| Compound | Space group | Functional | Remark | Bulk/shear modulus ratio | Speed of sound (longitudinal) [km/s] | Sound velocity v<sub>T</sub> (shear mode) [km/s] | Average sound velocity [km/s] | Debye temperature T<sub>D</sub> [K] | Minimum lattice thermal conductivity κ<sub>min</sub> [W/m-K] | lab value |
|---|---|---|---|---|---|---|---|---|---|---|
| MgAlTiS4 | Imma | r²SCAN | - | 3.31 | 6.52 | 3.02 | 3.41 | 377 | 0.96 | - |
| Cu2F5 | C2/c | r²SCAN | - | 1.87 | 5.03 | 2.81 | 3.13 | 418 | 1.2 | - |
| MnCuTeO<sub>6</sub> | P4<sub>2</sub>nm | r2SCAN+U | - | 2.61 | 6.91 | 3.48 | 3.90 | 532 | 1.6 | - |
| TiCuLaBaO<sub>6</sub> | Pmma | r²SCAN | - | 1.68 | 7.02 | 4.04 | 4.49 | 582 | 1.6 | - |
| PdB<sub>2</sub>S<sub>4</sub>O<sub>16</sub> | P-1 | r2SCAN+rVV10 | - | 1.69 | 4.13 | 2.38 | 2.64 | 342 | 0.93 | - |
| VCoRuPt | Pmmm | r²SCAN | metallic, and in good metals electrons carry most of the heat | 1.66 | 5.57 | 3.22 | 3.57 | 449 | 1.2 | - |
| ThSe<sub>2</sub>I<sub>2</sub> | C2/m | r2SCAN+rVV10 | - | 2.02 | 2.05 | 1.12 | 1.25 | 111 | 0.21 | - |
| Ca(NH<sub>2</sub>SO<sub>3</sub>)<sub>2</sub>·4H<sub>2</sub>O | C2/c | r2SCAN+rVV10 | - | 2.29 | 5.03 | 2.64 | 2.95 | 423 | 1.3 | - |
| CdTe | P6<sub>3</sub>/m | r2SCAN+rVV10 | - | 4.61 | 2.87 | 1.18 | 1.33 | 114 | 0.24 | CdTe (cubic, F-43m): Debye temperature 162 K (300 K); CdTe (zincblende, F-43m): longitudinal speed of sound 3.35 km/s, transverse speed of sound 1.7 km/s (300 K) |
| HfTi4Mn | C2/m | r²SCAN | metallic, and in good metals electrons carry most of the heat | 1.92 | 5.59 | 3.10 | 3.45 | 403 | 1.0 | - |
| GaInHf<sub>4</sub>P<sub>2</sub> | P-6m2 | r²SCAN | metallic, and in good metals electrons carry most of the heat | 1.83 | 4.54 | 2.55 | 2.84 | 313 | 0.73 | - |
| K2Ni2(SO4)3 | P213 | r2SCAN+U | - | 1.66 | 6.00 | 3.46 | 3.85 | 492 | 1.3 | - |
| ZnGaON | P3m1 | r²SCAN | - | 2.38 | 6.47 | 3.35 | 3.75 | 492 | 1.4 | - |
| Ti<sub>2</sub>Cs<sub>2</sub>S<sub>9</sub> | R3 | r2SCAN+rVV10 | - | 2.18 | 3.16 | 1.69 | 1.88 | 187 | 0.41 | - |
| SnAg<sub>2</sub>BaS<sub>4</sub> | I222 | r²SCAN | - | 2.34 | 3.49 | 1.82 | 2.04 | 207 | 0.46 | - |
| In<sub>7</sub>Ir<sub>2</sub>Zr | I4/mmm | r²SCAN | metallic, and in good metals electrons carry most of the heat | 2.31 | 4.07 | 2.13 | 2.38 | 254 | 0.60 | - |
| La6Sb2PSe3 | C2/m | r2SCAN+rVV10 | metallic, and in good metals electrons carry most of the heat | 1.79 | 4.38 | 2.48 | 2.76 | 264 | 0.54 | - |
| Y3ZnAl3Sn2 | P-62m | r²SCAN | metallic, and in good metals electrons carry most of the heat | 1.68 | 5.02 | 2.90 | 3.21 | 341 | 0.76 | - |
| GaFe<sub>4</sub>Nb | F-43m | r²SCAN | metallic, and in good metals electrons carry most of the heat | 1.82 | 5.81 | 3.27 | 3.64 | 459 | 1.2 | - |
| Mg<sub>5</sub>BaSb<sub>4</sub> | P-3m1 | r2SCAN+rVV10 | - | 2.15 | 4.08 | 2.19 | 2.44 | 237 | 0.50 | - |
| Au<sub>2</sub>RbCs<sub>3</sub>P<sub>2</sub> | Pm | r2SCAN+rVV10 | - | 2.75 | 2.37 | 1.17 | 1.32 | 122 | 0.26 | - |
| Sn<sub>2</sub>Hf<sub>5</sub>C<sub>3</sub> | R-3m | r²SCAN | metallic, and in good metals electrons carry most of the heat | 1.44 | 5.12 | 3.07 | 3.40 | 399 | 0.97 | - |
| CoMnGe<sub>4</sub> | I4/m | r²SCAN | metallic, and in good metals electrons carry most of the heat | 1.66 | 4.93 | 2.85 | 3.16 | 381 | 0.97 | - |
| ZnAsF<sub>5</sub> | C2/c | r²SCAN | - | 1.59 | 3.30 | 1.93 | 2.14 | 269 | 0.71 | - |
| Co<sub>3</sub>YC | Pm-3m | r²SCAN | metallic, and in good metals electrons carry most of the heat | 2.11 | 5.85 | 3.15 | 3.52 | 453 | 1.3 | - |
| SnTi<sub>2</sub> | Cmcm | r²SCAN | metallic, and in good metals electrons carry most of the heat | 2.10 | 5.17 | 2.79 | 3.11 | 350 | 0.85 | - |
| Al<sub>4</sub>NiSc | Cmcm | r²SCAN | metallic, and in good metals electrons carry most of the heat | 1.66 | 7.27 | 4.20 | 4.67 | 551 | 1.4 | - |
| GaAu<sub>2</sub>Ca<sub>5</sub> | I4/mcm | r²SCAN | metallic, and in good metals electrons carry most of the heat | 2.22 | 3.55 | 1.89 | 2.11 | 206 | 0.44 | - |
| LaY2MgAu4 | R-3m | r²SCAN | metallic, and in good metals electrons carry most of the heat | 3.47 | 3.10 | 1.41 | 1.59 | 166 | 0.41 | - |
| AuSc<sub>4</sub>C<sub>2</sub>S | P-6m2 | r²SCAN | metallic, and in good metals electrons carry most of the heat | 1.87 | 6.09 | 3.40 | 3.79 | 447 | 1.1 | - |
| Pt<sub>3</sub>NiFe<sub>4</sub> | C2/m | r²SCAN | metallic, and in good metals electrons carry most of the heat | 2.56 | 4.86 | 2.46 | 2.76 | 347 | 0.97 | - |
| ZnCdMg<sub>2</sub>O<sub>4</sub> | I-42m | r²SCAN | - | 3.34 | 6.10 | 2.82 | 3.18 | 405 | 1.2 | - |